Calculated properties

Cs₂CuInBr₆ (No. 123) / DFT-PBEsol / unit cell volume 309.4 Å³ / number of atoms in the cell 10
LaClF₂ (No. 63) / DFT-r2SCAN / unit cell volume 300.0 Å³ / number of atoms in the cell 16
RbUO₃Cl (No. 11) / DFT-r2SCAN / unit cell volume 254.9 Å³ / number of atoms in the cell 12 / volume per atom 21.24 Å³
Ca3Hg2As4 (C2/m) / DFT-r2SCAN / unit cell volume 432.9 Å³ / number of formula units Z 2 / volume per atom 24.05 Å³
Sr₄IrAg₃ (No. 166) / PET-OMat-S (machine-learned potential) / unit cell volume (hexagonal axes, 24 atoms) 679.5 Å³
ordered Hf₀.₅Ti₀.₅O₂ (No. 12) / MACE-MPA-0 (machine-learned potential) / unit cell volume 311.9 Å³ / number of atoms in the cell 24
α-lithium zinc phosphate / HSE06+D3 / unit cell volume (Z = 32) 2607 Å³
SmPdGa₃ (No. 119) / r2SCAN+rVV10 / unit cell volume 184.1 Å³ / number of formula units Z 2 / volume per atom 18.41 Å³
rubidium zirconate (Rb₂ZrO₃) (No. 62) / r2SCAN+rVV10 / unit cell volume 461.5 Å³ / number of atoms in the cell 24
RbBeP (No. 194) / r2SCAN+D4 / unit cell volume 133.6 Å³ / number of formula units Z 2 / volume per atom 22.26 Å³
C14H10N4Se4 (P-1) / r2SCAN+D3(BJ) / unit cell volume (Z = 1) 352.9 Å³
La₂Ag₃Au₂ (No. 12) / DFT-r2SCAN / unit cell volume 326.2 Å³ / number of formula units Z 2
Co₅PtPdNi₃ (No. 38) / PET-OMat-S (machine-learned potential) / unit cell volume 237.5 Å³ / number of atoms in the cell 20 / volume per atom 11.88 Å³
Sb₄S₃Se₃ (No. 10) / PET-OMAD-S+D3(BJ) (machine-learned potential) / unit cell volume 240.1 Å³ / number of formula units Z 1
Zn₂SSe (No. 115) / Stillinger-Weber (force field) / unit cell volume 85.91 Å³ / number of formula units Z 1
ordered Hf₀.₂₅Zr₀.₇₅N (No. 164) / DFT-PBEsol / unit cell volume (16 atoms) 186.9 Å³